compound, symmetry, functional, result
YMg9Au3, C2/m, DFT (r2SCAN), distance to the convex hull 85 meV atom⁻¹; E_coh per atom 2.65 eV per atom; total DOS at the Fermi energy 0.47 per eV per atom; bare Sommerfeld coefficient 14.4 mJ/(mol K²); D_calc 5.58 g/cm³; formation enthalpy with spin-orbit coupling -0.368 eV per atom
Pd9Mg2Y, "R-3m, no. 166", DFT (r2SCAN), distance to the convex hull 141 meV atom⁻¹; E_coh per atom 4.17 eV per atom; total DOS at the Fermi energy 0.75 per eV per atom; bare Sommerfeld coefficient 21.1 mJ/(mol K²); D_calc 8.79 g/cm³
ordered Ba0.5Ca0.5Ga, "P4/mmm, no. 123", DFT (r2SCAN), distance to the convex hull 68 meV atom⁻¹; E_coh per atom 2.89 eV per atom; total DOS at the Fermi energy 0.47 per eV per atom; bare Sommerfeld coefficient 2.24 mJ/(mol K²); D_calc 4.56 g/cm³
GaIr2SrSi, "P4/nmm, no. 129", DFT (r2SCAN), distance to the convex hull 4 meV atom⁻¹; E_coh per atom 5.54 eV per atom; total DOS at the Fermi energy 0.34 per eV per atom; bare Sommerfeld coefficient 3.95 mJ/(mol K²); D_calc 10.48 g/cm³; formation enthalpy with spin-orbit coupling -0.804 eV per atom
Rh2NpLi, "P4/mmm, no. 123", DFT (r2SCAN), distance to the convex hull 0.0 meV atom⁻¹; E_coh per atom 4.73 eV per atom; total DOS at the Fermi energy 0.62 per eV per atom; bare Sommerfeld coefficient 5.84 mJ/(mol K²); D_calc 11.59 g/cm³; formation enthalpy with spin-orbit coupling -0.550 eV per atom
Ba5AgIn4, P4/mmm, DFT (r2SCAN), distance to the convex hull 59 meV atom⁻¹; E_coh per atom 2.72 eV per atom; total DOS at the Fermi energy 0.67 per eV per atom; bare Sommerfeld coefficient 15.7 mJ/(mol K²); D_calc 5.50 g/cm³
Au6NbHf, "C2/m, no. 12", DFT (r2SCAN), distance to the convex hull 95 meV atom⁻¹; E_coh per atom 4.41 eV per atom; total DOS at the Fermi energy 0.52 per eV per atom; bare Sommerfeld coefficient 9.92 mJ/(mol K²); D_calc 17.03 g/cm³; formation enthalpy with spin-orbit coupling -0.270 eV per atom
InNiLa4, "C2/c, no. 15", DFT (r2SCAN), distance to the convex hull 74 meV atom⁻¹; E_coh per atom 4.10 eV per atom; total DOS at the Fermi energy 0.81 per eV per atom; bare Sommerfeld coefficient 11.46 mJ/(mol K²); D_calc 6.53 g/cm³
In2RuSc2, "I4/mmm, no. 139", DFT (r2SCAN), distance to the convex hull 95 meV atom⁻¹; E_coh per atom 4.30 eV per atom; total DOS at the Fermi energy 0.43 per eV per atom; bare Sommerfeld coefficient 5.05 mJ/(mol K²); D_calc 6.76 g/cm³
Sr2PdPtZn, Imm2, DFT (r2SCAN), distance to the convex hull 0.0 meV atom⁻¹; E_coh per atom 3.70 eV per atom; total DOS at the Fermi energy 0.45 per eV per atom; bare Sommerfeld coefficient 5.25 mJ/(mol K²); D_calc 7.61 g/cm³; formation enthalpy with spin-orbit coupling -0.710 eV per atom
MnPd9Te2, P4/mmm, DFT (r2SCAN), distance to the convex hull 79 meV atom⁻¹; E_coh per atom 3.96 eV per atom; total DOS at the Fermi energy 0.67 per eV per atom; bare Sommerfeld coefficient 19.1 mJ/(mol K²); D_calc 10.9 g/cm³; formation enthalpy with spin-orbit coupling -0.231 eV per atom
ScY3Ca3Se8, "R-3m, no. 166", r2SCAN+rVV10, distance to the convex hull 21 meV atom⁻¹; E_coh per atom 5.22 eV per atom; total DOS at the Fermi energy 0.27 per eV per atom; bare Sommerfeld coefficient 9.8 mJ/(mol K²); D_calc 4.61 g/cm³